DFT results

At the r2SCAN+rVV10 level, monoclinic NpCs5O5 [C2/m, monoclinic] shows a calculated band gap Eg of 0.00 eV. According to r2SCAN, Sc in place of Ni at the interface of NiSi(001) on Si(001) (1.12×10¹⁴ per cm²) (remark: another sort of site lies lower; a nearly equal site gives another shift; the contact is strongly strained; an idealized interface; this method failed its lab check) has a ΔE (substituting for Si in bulk NiSi, relative to the main interface site) of 1.66 eV. At the r2SCAN+rVV10 level, triclinic C16H8F4I2N4 [P-1, triclinic] shows a convex hull distance ΔE_hull of 399 meV/atom, a cohesive energy (E_coh) of 5.04 eV atom⁻¹, a density of 2.36 g/cm3 and a DFT+SOC formation energy of -0.111 eV atom⁻¹. At the HSE06+SOC level, rhombohedral In2CaAs2 [R-3m, rhombohedral] shows an undoped Seebeck coefficient at 300 K of -229 μV/K, an undoped Seebeck coefficient at 600 K of -103 μV/K and an undoped Seebeck coefficient at 900 K of -52 μV/K. According to r2SCAN+rVV10, Cs3SrMg2Cl9 [P-3m1] has a convex hull distance ΔE_hull of 13 meV/atom, a cohesive energy (E_coh) of 3.77 eV atom⁻¹ and a density of 3.33 g/cm3. At the r2SCAN level, monoclinic Pt3Fe4Mn [Pm, monoclinic] shows an enthalpy of formation of -0.21 eV atom⁻¹. According to r2SCAN, tetragonal In8Co [I422, tetragonal] has a density of 7.26 g/cm3, a cohesive energy (E_coh) of 2.62 eV atom⁻¹ and a D(EF) of 0.48 per eV per atom. At the r2SCAN level, Tl3Sc(PO4)2 [P-3m1] shows a convex hull distance ΔE_hull of 25 meV/atom, a cohesive energy (E_coh) of 5.13 eV atom⁻¹, a density of 6.60 g/cm3 and a DFT+SOC formation energy of -2.251 eV atom⁻¹. At the r2SCAN level, hexagonal SnCu2Li [P6_3/mmc, hexagonal] shows a partial DOS of Cu 3d states at EF per eV and Cu atom of 0.082, a partial DOS of Sn 5s states at EF per eV and Sn atom of 0.029 and a partial DOS of Sn 5p states at EF per eV and Sn atom of 0.47. According to r2SCAN, monoclinic Ag2SeS [Cm, monoclinic] has a plasma frequency of 3.32 eV, a vF,rms of 5.38 ×10⁵ m/s, a product of resistivity and mean free path of 25.2 ×10⁻¹⁶ Ω m², a smallest intraband plasma frequency of 2.14 eV, a maximum plasma frequency of 3.94 eV and a resistivity–mean free path product along the best axis of 18.6 ×10⁻¹⁶ Ω m². According to r2SCAN+rVV10, Ac2GeI2 [R-3m] has a convex hull distance ΔE_hull of 0.0 meV/atom, a cohesive energy (E_coh) of 4.39 eV atom⁻¹, a density of 6.29 g/cm3 and a DFT+SOC formation energy of -1.452 eV atom⁻¹. According to r2SCAN+rVV10, rhombohedral ZnCaAsBr [R-3m, rhombohedral] has a convex hull distance ΔE_hull of 6 meV/atom, a cohesive energy (E_coh) of 3.47 eV atom⁻¹ and a density of 4.37 g/cm3.